{"formula": "Zr2NbRh", "sg": "P4/mmm", "xc": "GGA-PBEsol", "unit cell volume (Z = 1) [Å³]": 73.26, "volume per atom [Å³]": 18.31}
{"formula": "dhcp Co", "sg": "P6_3/mmc", "xc": "GGA-PBEsol", "unit-cell volume [Å³]": 41.92, "number of atoms in the cell": 4, "volume per atom [Å³]": 10.48}
{"formula": "monoclinic C6H6Au2N4Sn", "sg": "C2/c", "xc": "r2SCAN+rVV10", "unit cell volume (76 atoms) [Å³]": 1152}
{"formula": "trigonal NbWS3Te", "sg": "P3m1", "xc": "PBE+D3(BJ)", "unit-cell volume [Å³]": 114.9, "number of formula units Z": 1}
{"formula": "monoclinic NiVO4", "sg": "Cm", "xc": "r2SCAN+U", "conventional cell volume (24 atoms) [Å³]": 237.1}
{"formula": "orthorhombic Li2CeO3", "sg": "Cmmm", "xc": "r²SCAN", "unit cell volume (Z = 2) [Å³]": 150.8}
{"formula": "FeCo3Ni2Zn2N2", "sg": "Fmmm", "xc": "r2SCAN+rVV10", "cell volume V (40 atoms) [Å³]": 417.4, "volume per atom [Å³]": 10.43}
{"formula": "tetragonal Zr2PdH2", "sg": "I4/mmm", "xc": "r²SCAN", "cell volume [Å³]": 129.0, "number of formula units Z": 2}
{"formula": "tetragonal WO3", "sg": "P4/ncc", "xc": "GGA-PBEsol", "remark": "doubtful: the cell's symmetry or starting geometry may have kept it from a lower structure", "cell volume V (Z = 4) [Å³]": 222.9, "volume per atom [Å³]": 13.93}
{"formula": "LiF", "sg": "Fm-3m", "xc": "PBE+D3", "volume of the conventional unit cell (8 atoms) [Å³]": 64.55}
{"formula": "hexagonal CsY2TlSe4", "sg": "P-6m2", "xc": "PET-MAD-S 1.6 (machine-learned potential)", "unit cell volume (8 atoms) [Å³]": 247.1}
{"formula": "monoclinic MgAl2Se2S2", "sg": "C2", "xc": "MACE-MPA-0+D3(BJ) (machine-learned potential)", "unit cell volume [Å³]": 317.9, "number of atoms in the cell": 14}
{"formula": "triclinic Cs2Hg3Sn2S8", "sg": "P-1", "xc": "r²SCAN", "cell volume (15 atoms) [Å³]": 457.5}
{"formula": "trigonal Ti5S2Se8", "sg": "P-3m1", "xc": "optB88-vdW", "cell volume [Å³]": 329.4, "number of formula units Z": 1}
{"formula": "rhombohedral Ga5NAs2Sb2", "sg": "R3m", "xc": "HSE", "volume of the conventional unit cell (hexagonal axes) [Å³]": 686.7, "number of atoms in the cell": 30}
{"formula": "tetragonal LiBiS2", "sg": "P4/mmm", "xc": "GGA-PBEsol", "conventional cell volume (Z = 1) [Å³]": 84.33}